First-principles data

the study of a defect (r2SCAN+rVV10, against HSE06's band edges) run on trigonal Bi4As2Se3 in No. 164, vanadium substitutional on Bi finished: defect's formation energy in mid-gap, under the growth that favours it = 1.13 eV, defect's formation energy in mid-gap on its cheapest site, under the growth that favours it = 1.13 eV
r2SCAN+rVV10 shifted to the HSE06 gap run on Fr2AuCl5 in I4mm finished: refractive index at long wavelengths = 1.98, electronic permittivity = 3.91, refractive index at 589 nm = 3.53, birefringence at long wavelengths = 0.296, birefringence at 589 nm = 1.096, onset of direct absorption at 1 per μm = 2.07 eV
r2SCAN + SOC run on cubic ScRh3C in No. 221, holes in the valence band (remark: The undoped crystal's own electrons and holes change the coefficient by 10 μV/K or more up to 10²⁰ per cm³ at 300 K, up to 10²¹ at 600 K and up to 10²¹ at 900 K, and the second set's often at heavier doping and lower temperature too. Those values hang on the overlap, and on giving electrons and holes the same relaxation time. r2SCAN can close a real gap. HSE06 gives these bands no gap) finished: Seebeck coefficient at 600 K (doping 1e+18 per cm³) = 34 μV/K, Seebeck coefficient at 600 K (doping 1e+19 per cm³) = 35 μV/K, Seebeck coefficient at 600 K (doping 1e+20 per cm³) = 53 μV/K, Seebeck coefficient at 600 K (doping 1e+21 per cm³) = 124 μV/K
r2SCAN run on K2MgPd2O6 in C2/m finished: hole mass (at 5° from a) = 1.2 m_e, hole mass (along b) = 2.2 m_e, hole mass (at 5° from the normal to the ab plane) = 9.6 m_e
GW (G0W0 from HSE06) run on kyanite (Al2SiO5), Hg substitutional on Al (site 2 of 4), 1 in 8 finished: calculated widest gap near the Fermi level = 3.571 eV, calculated gap between filled and empty levels = 2.615 eV; vs experiment: undoped Al2SiO5 (kyanite, P-1): band gap 9.4 eV (300 K, normal-incidence specular reflectance)
r2SCAN run on HfNF in P21/c finished: elastic constant (C44) = 60.5 GPa, elastic constant (C55) = 41.4 GPa, elastic constant (C66) = 50.5 GPa, elastic constant (C15) = 53.3 GPa, elastic constant (C25) = 15.6 GPa, elastic constant (C35) = -33.5 GPa
r2SCAN+rVV10 run on (NH4)2Nd2(CO3)(C2O4)3·2H2O in P-1 finished: mean Bader charge (N) = -1.18 e, mean Bader charge (H) = 0.55 e, mean Bader charge (Nd) = 2.33 e, mean Bader charge (C) = 1.83 e, mean Bader charge (O) = -1.28 e
HSE06 run on triclinic C12H14BrCuN2 in No. 2 finished: calculated band gap = 2.95 eV
r2SCAN run on amorphous Co61Fe23P16 (remark: a learned potential made the glass; this method failed its lab check) finished: vibrational thermal conductivity at 300 K = 0.91 W/(m K)
HSE06 run on rhombohedral K4Er3ScO8 in No. 166, N substitutional on O, site 18h at 0.16 0.84 0.56 (remark: further charges may be stable; 4f levels left out) finished: transition level above valence band (+3/+1) = 1.25 eV, transition level below conduction band (+3/+1) = 4.25 eV, transition level above valence band (+1/0) = 1.41 eV, transition level below conduction band (+1/0) = 4.09 eV, transition level above valence band (0/-1) = 2.39 eV, transition level below conduction band (0/-1) = 3.10 eV
r2SCAN+D3(BJ) run on trigonal ZrHf2Se6 in No. 162 finished: volume = 25.2 Å³/atom
r2SCAN with HSE06 band edges run on ZnTiF6 in R-3, Zn vacancy, in the growth that favours it most finished: formation energy with Fermi level in mid gap = 0.77 eV
r2SCAN + SOC run on monoclinic Ca2Zn2P3 in No. 12, electrons as charge carriers (remark: The undoped crystal's own electrons and holes change the coefficient by 10 μV/K or more up to 10¹⁸ per cm³ at 600 K and up to 10¹⁹ at 900 K, and the second set's often at heavier doping and lower temperature too. Those values hang on the gap, and on giving electrons and holes the same relaxation time. r2SCAN usually makes a gap too narrow. HSE06 gives these bands a gap of 0.98 eV) finished: Seebeck coefficient at 300 K (doping 1e+18 per cm³) = -512 μV/K, Seebeck coefficient at 300 K (doping 1e+19 per cm³) = -316 μV/K, Seebeck coefficient at 300 K (doping 1e+20 per cm³) = -131 μV/K, Seebeck coefficient at 300 K (doping 1e+21 per cm³) = -11 μV/K
HSE06+D3 run on orthorhombic terbium orthoferrite (TbFeO3) in No. 62 (remark: 4f moments left out) finished: spin moment of Fe = 3.96 μB; vs experiment: ordered moment 4.8 μB (orthorhombic perovskite, for Fe, neutron diffraction)
r2SCAN run on trigonal Zr6N in No. 162, (10-10) slab finished: surface energy = 1.69 J/m2
r2SCAN with HSE06 band edges run on La4Zr3O12 in P1, interstitial H finished: transition level above valence band (+1/-1) = 3.34 eV, transition level below conduction band (+1/-1) = 2.13 eV